Simulation summary

* CuAg2Co (space group R3m): r2SCAN+rVV10 (remark: another spin order may be lower) magnetic moment 1.93 μB/formula unit